DFT results

Formula	Space group	Case	lab value	Method	Remark	Result
HfTiCoRh	F-43m	-	-	r2SCAN	-	elastic constant (C11) 262 GPa; elastic constant (C12) 129 GPa; elastic constant (C44) 68.1 GPa
Sr2SnBiP	P21/m	-	-	r2SCAN+rVV10 shifted to the HSE06 gap	-	refractive index at 589 nm (at 37° from a) 3.50; refractive index at 589 nm (along b) 4.69; refractive index at 589 nm (at 21° from c) 4.75
Y4Po3Te	Pm-3m	-	-	mBEEF	-	volume 30.9 Å³ per atom
Zn3Se2S	Cc	S 2p core level, reference: 2H-TaS2, in space group 194	-	r2SCAN	-	binding energy from the valence band top 161.25 eV; binding energy shift 0.44 eV; initial state part of the shift -0.24 eV; screening part of the shift 0.68 eV
rock-salt ScS	Fm-3m	neutral Sc vacancy, Sc-rich	-	r2SCAN	-	unrelaxed formation energy 1.14 eV; change of net moment 0.0 μB
TiIrPtAu	Pmmm	-	-	PET-OMat-S (machine-learned potential)	-	lowest optical phonon at the zone centre (negative if imaginary) 90.57 cm⁻¹
CaF2	Fm-3m	-	C44 = 33.8 GPa (single crystal, 295.5 K), C66 = 33.8 GPa (fluorite, single crystal)	HSE06+D3	-	elastic constant C33 173 GPa; elastic constant C44 35.1 GPa; elastic constant C66 35.1 GPa
CSe2	P42/mnm	-	-	HSE06+D3	doubtful	hole mass (harmonic mean over directions) 0.908 m_e
Ca2MgIr2	Immm	-	-	r2SCAN	-	calculated band gap with spin-orbit coupling 0.00 eV
Ta2Ir2InSb	I-42d	-	-	r2SCAN	-	bulk modulus 195 GPa
Ag2CuIn4	C2/m	at 2 GPa	-	PBEsol	-	calculated band gap 0.00 eV
MgHgI3	C2/m	-	-	r2SCAN+rVV10	-	nearest neighbours (Hg–Hg) 2.62 Å; nearest neighbours (Mg–I) 2.84 Å; nearest neighbours (Hg–I) 2.92 Å